Calculated properties

## V-Ru-Ir compound V₂Ru₃Ir₃ (space group #6)
DFT (r2SCAN) results
44 component of the elastic stiffness tensor in Voigt notation: 152 GPa
55 component of the elastic stiffness tensor in Voigt notation: 176 GPa
66 component of the elastic stiffness tensor in Voigt notation: 157 GPa
15 component of the elastic stiffness tensor in Voigt notation: 2.0 GPa
25 component of the elastic stiffness tensor in Voigt notation: -6.7 GPa
35 component of the elastic stiffness tensor in Voigt notation: 8.6 GPa

## NbV2Al (space group Fm-3m)
DFT (r2SCAN) results
11 component of the elastic stiffness tensor in Voigt notation: 216 GPa
12 component of the elastic stiffness tensor in Voigt notation: 108 GPa
44 component of the elastic stiffness tensor in Voigt notation: 113 GPa

## MgTa2(P2O7)3 (space group P21/c)
DFT (r2SCAN) results
46 component of the elastic stiffness tensor in Voigt notation: 5.2 GPa

## CaZnGa (space group Pnma)
DFT (r2SCAN) results
44 component of the elastic stiffness tensor in Voigt notation: 57.3 GPa
55 component of the elastic stiffness tensor in Voigt notation: 36.4 GPa
66 component of the elastic stiffness tensor in Voigt notation: 33.4 GPa

## dysprosium molybdenum selenide (DyMo₆Se₈) (space group #148)
DFT (r2SCAN) results
15 component of the elastic stiffness tensor in Voigt notation: 2.4 GPa

## LaSi₃N₅ (space group #19)
DFT (r2SCAN) results
11 component of the elastic stiffness tensor in Voigt notation: 352 GPa
12 component of the elastic stiffness tensor in Voigt notation: 117 GPa
13 component of the elastic stiffness tensor in Voigt notation: 116 GPa
22 component of the elastic stiffness tensor in Voigt notation: 348 GPa
23 component of the elastic stiffness tensor in Voigt notation: 119 GPa
33 component of the elastic stiffness tensor in Voigt notation: 228 GPa

## vanadium sulfide (V₉S₈) (space group #1)
DFT (r2SCAN) results
11 component of the elastic stiffness tensor in Voigt notation: 132 GPa
12 component of the elastic stiffness tensor in Voigt notation: 28.4 GPa
13 component of the elastic stiffness tensor in Voigt notation: 29.1 GPa
22 component of the elastic stiffness tensor in Voigt notation: 132 GPa
23 component of the elastic stiffness tensor in Voigt notation: 18.1 GPa
33 component of the elastic stiffness tensor in Voigt notation: 175 GPa

## KAg₂PS₄ (space group #121)
DFT (r2SCAN) results
11 component of the elastic stiffness tensor in Voigt notation: 71.1 GPa
12 component of the elastic stiffness tensor in Voigt notation: 47.9 GPa
13 component of the elastic stiffness tensor in Voigt notation: 34.0 GPa
33 component of the elastic stiffness tensor in Voigt notation: 38.7 GPa
44 component of the elastic stiffness tensor in Voigt notation: 16.4 GPa
66 component of the elastic stiffness tensor in Voigt notation: 25.7 GPa

## Ba-Pd-Al compound BaPd₂Al₃ (space group #63)
DFT (r2SCAN) results
11 component of the elastic stiffness tensor in Voigt notation: 124 GPa
12 component of the elastic stiffness tensor in Voigt notation: 74.9 GPa
13 component of the elastic stiffness tensor in Voigt notation: 38.6 GPa
22 component of the elastic stiffness tensor in Voigt notation: 135 GPa
23 component of the elastic stiffness tensor in Voigt notation: 65.5 GPa
33 component of the elastic stiffness tensor in Voigt notation: 184 GPa

## Sc-Ni-Pt compound Sc₄NiPt₅ (space group #12)
DFT (r2SCAN) results
46 component of the elastic stiffness tensor in Voigt notation: -0.1 GPa

## Ti2Ge3 (space group Cmce)
DFT (r2SCAN) results
44 component of the elastic stiffness tensor in Voigt notation: 56.7 GPa
55 component of the elastic stiffness tensor in Voigt notation: 66.2 GPa
66 component of the elastic stiffness tensor in Voigt notation: 48.7 GPa

## La-Mg-Zn compound LaMgZn₄ (space group #191)
DFT (r2SCAN) results
11 component of the elastic stiffness tensor in Voigt notation: 135 GPa
12 component of the elastic stiffness tensor in Voigt notation: 48.0 GPa
13 component of the elastic stiffness tensor in Voigt notation: 34.8 GPa
33 component of the elastic stiffness tensor in Voigt notation: 108 GPa
44 component of the elastic stiffness tensor in Voigt notation: 40.7 GPa

## potassium ruthenium oxide (K₃RuO₃) (space group #63)
DFT (r2SCAN) results
11 component of the elastic stiffness tensor in Voigt notation: 53.5 GPa
12 component of the elastic stiffness tensor in Voigt notation: 21.5 GPa
13 component of the elastic stiffness tensor in Voigt notation: 19.9 GPa
22 component of the elastic stiffness tensor in Voigt notation: 69.2 GPa
23 component of the elastic stiffness tensor in Voigt notation: 18.0 GPa
33 component of the elastic stiffness tensor in Voigt notation: 76.0 GPa

## europium osmium phosphide (EuOs₂P₂) (space group #139)
DFT (r2SCAN) results
11 component of the elastic stiffness tensor in Voigt notation: 297 GPa
12 component of the elastic stiffness tensor in Voigt notation: 113 GPa
13 component of the elastic stiffness tensor in Voigt notation: 53.1 GPa
33 component of the elastic stiffness tensor in Voigt notation: 66.4 GPa
44 component of the elastic stiffness tensor in Voigt notation: 37.5 GPa
66 component of the elastic stiffness tensor in Voigt notation: 141 GPa

## Ca-In compound CaIn₄ (space group #74)
DFT (r2SCAN) results
11 component of the elastic stiffness tensor in Voigt notation: 55.1 GPa
12 component of the elastic stiffness tensor in Voigt notation: 39.0 GPa
13 component of the elastic stiffness tensor in Voigt notation: 37.0 GPa
22 component of the elastic stiffness tensor in Voigt notation: 45.4 GPa
23 component of the elastic stiffness tensor in Voigt notation: 37.1 GPa
33 component of the elastic stiffness tensor in Voigt notation: 55.9 GPa

## Ca₄O₃F₂ (space group #12)
DFT (r2SCAN) results
46 component of the elastic stiffness tensor in Voigt notation: -8.8 GPa

## Pt-Au-Sn compound PtAu₂Sn₄ (space group #12)
DFT (r2SCAN) results
11 component of the elastic stiffness tensor in Voigt notation: 158 GPa
12 component of the elastic stiffness tensor in Voigt notation: 57.3 GPa
13 component of the elastic stiffness tensor in Voigt notation: 54.0 GPa
22 component of the elastic stiffness tensor in Voigt notation: 122 GPa
23 component of the elastic stiffness tensor in Voigt notation: 79.0 GPa
33 component of the elastic stiffness tensor in Voigt notation: 123 GPa

## CsRu(NH₃)₆(ClO₄)₂Cl₂ (space group #148)
r2SCAN+rVV10 results
11 component of the elastic stiffness tensor in Voigt notation: 25.9 GPa
12 component of the elastic stiffness tensor in Voigt notation: 17.9 GPa
13 component of the elastic stiffness tensor in Voigt notation: 17.3 GPa
33 component of the elastic stiffness tensor in Voigt notation: 47.6 GPa
44 component of the elastic stiffness tensor in Voigt notation: 11.6 GPa
14 component of the elastic stiffness tensor in Voigt notation: 1.3 GPa

## C₂₂H₂₆CdN₄O₆ (space group #5)
r2SCAN+rVV10 results
44 component of the elastic stiffness tensor in Voigt notation: 0.4 GPa
55 component of the elastic stiffness tensor in Voigt notation: 8.0 GPa
66 component of the elastic stiffness tensor in Voigt notation: 6.6 GPa
15 component of the elastic stiffness tensor in Voigt notation: -5.0 GPa
25 component of the elastic stiffness tensor in Voigt notation: -5.0 GPa
35 component of the elastic stiffness tensor in Voigt notation: 0.0 GPa

## iron iridium phosphide (Fe₃IrP₂) (space group #26)
DFT (r2SCAN) results
44 component of the elastic stiffness tensor in Voigt notation: 79.0 GPa
55 component of the elastic stiffness tensor in Voigt notation: 118 GPa
66 component of the elastic stiffness tensor in Voigt notation: 90.0 GPa

## Ba-Cu compound BaCu₃ (space group #59)
DFT (r2SCAN) results
44 component of the elastic stiffness tensor in Voigt notation: 16.5 GPa
55 component of the elastic stiffness tensor in Voigt notation: 2.7 GPa
66 component of the elastic stiffness tensor in Voigt notation: 33.5 GPa

## Ni5Rh2Zn (space group Fmmm)
DFT (r2SCAN) results
11 component of the elastic stiffness tensor in Voigt notation: 353 GPa
12 component of the elastic stiffness tensor in Voigt notation: 170 GPa
13 component of the elastic stiffness tensor in Voigt notation: 103 GPa
22 component of the elastic stiffness tensor in Voigt notation: 284 GPa
23 component of the elastic stiffness tensor in Voigt notation: 165 GPa
33 component of the elastic stiffness tensor in Voigt notation: 380 GPa

## strontium tantalum sulfide (SrTa₂S₆) (space group #12)
r2SCAN+rVV10 results
11 component of the elastic stiffness tensor in Voigt notation: 75.2 GPa
12 component of the elastic stiffness tensor in Voigt notation: 40.2 GPa
13 component of the elastic stiffness tensor in Voigt notation: 33.5 GPa
22 component of the elastic stiffness tensor in Voigt notation: 110 GPa
23 component of the elastic stiffness tensor in Voigt notation: 24.4 GPa
33 component of the elastic stiffness tensor in Voigt notation: 60.2 GPa

## Hf-Nb compound HfNb₅ (space group #65)
DFT (r2SCAN) results
44 component of the elastic stiffness tensor in Voigt notation: 20.1 GPa
55 component of the elastic stiffness tensor in Voigt notation: 60.8 GPa
66 component of the elastic stiffness tensor in Voigt notation: 10.7 GPa

## Rb₃CdB₅O₁₀ (space group #14)
DFT (r2SCAN) results
11 component of the elastic stiffness tensor in Voigt notation: 44.6 GPa
12 component of the elastic stiffness tensor in Voigt notation: 23.3 GPa
13 component of the elastic stiffness tensor in Voigt notation: 29.0 GPa
22 component of the elastic stiffness tensor in Voigt notation: 36.7 GPa
23 component of the elastic stiffness tensor in Voigt notation: 25.2 GPa
33 component of the elastic stiffness tensor in Voigt notation: 53.1 GPa

## Zr-Nb-Mn compound ZrNbMn₄ (space group #12)
DFT (r2SCAN) results
44 component of the elastic stiffness tensor in Voigt notation: 88.7 GPa
55 component of the elastic stiffness tensor in Voigt notation: 83.6 GPa
66 component of the elastic stiffness tensor in Voigt notation: 93.6 GPa
15 component of the elastic stiffness tensor in Voigt notation: -2.1 GPa
25 component of the elastic stiffness tensor in Voigt notation: 1.9 GPa
35 component of the elastic stiffness tensor in Voigt notation: 5.8 GPa

## Sr3LaPd8 (space group R3m)
DFT (r2SCAN) results
11 component of the elastic stiffness tensor in Voigt notation: 144 GPa
12 component of the elastic stiffness tensor in Voigt notation: 73.9 GPa
13 component of the elastic stiffness tensor in Voigt notation: 67.7 GPa
33 component of the elastic stiffness tensor in Voigt notation: 150 GPa
44 component of the elastic stiffness tensor in Voigt notation: 27.5 GPa
14 component of the elastic stiffness tensor in Voigt notation: -8.6 GPa

## Y-Mo compound YMo₂ (space group #227)
DFT (r2SCAN) results
11 component of the elastic stiffness tensor in Voigt notation: 198 GPa
12 component of the elastic stiffness tensor in Voigt notation: 122 GPa
44 component of the elastic stiffness tensor in Voigt notation: 49.9 GPa

## potassium lanthanum actinium oxide (K₂LaAcO₄) (space group #10)
DFT (r2SCAN) results
46 component of the elastic stiffness tensor in Voigt notation: -2.1 GPa

## Mg-Sn compound MgSn₄ (space group #139)
DFT (r2SCAN) results
11 component of the elastic stiffness tensor in Voigt notation: 75.0 GPa
12 component of the elastic stiffness tensor in Voigt notation: 35.8 GPa
13 component of the elastic stiffness tensor in Voigt notation: 18.3 GPa
33 component of the elastic stiffness tensor in Voigt notation: 109 GPa
44 component of the elastic stiffness tensor in Voigt notation: 17.3 GPa
66 component of the elastic stiffness tensor in Voigt notation: 12.3 GPa

## AlB12C2 (space group Cm)
DFT (r2SCAN) results
44 component of the elastic stiffness tensor in Voigt notation: 225 GPa
55 component of the elastic stiffness tensor in Voigt notation: 204 GPa
66 component of the elastic stiffness tensor in Voigt notation: 183 GPa
15 component of the elastic stiffness tensor in Voigt notation: 4.4 GPa
25 component of the elastic stiffness tensor in Voigt notation: 14.1 GPa
35 component of the elastic stiffness tensor in Voigt notation: 58.6 GPa

## Sc-Rh-In-Ga compound Sc₄Rh₂InGa (space group #166)
DFT (r2SCAN) results
11 component of the elastic stiffness tensor in Voigt notation: 163 GPa
12 component of the elastic stiffness tensor in Voigt notation: 88.6 GPa
13 component of the elastic stiffness tensor in Voigt notation: 81.2 GPa
33 component of the elastic stiffness tensor in Voigt notation: 170 GPa
44 component of the elastic stiffness tensor in Voigt notation: 30.4 GPa
14 component of the elastic stiffness tensor in Voigt notation: -7.2 GPa